First-principles data

orthorhombic sulphuryl chloride (SO2Cl2) (Fdd2, orthorhombic), P = 4 GPa; HSE06+BSE; exciton binding energy (lowest direct state): 2.336 eV; optical gap (lowest bright exciton): 5.173 eV; index of refraction n at a wavelength of 589 nm accounting for electron-hole attraction: 1.849
orthorhombic P4N6O (Pnnm, orthorhombic); HSE06+BSE; exciton binding energy (lowest direct state): 1.187 eV; optical gap (lowest bright exciton): 5.158 eV; index of refraction n at a wavelength of 589 nm accounting for electron-hole attraction: 1.911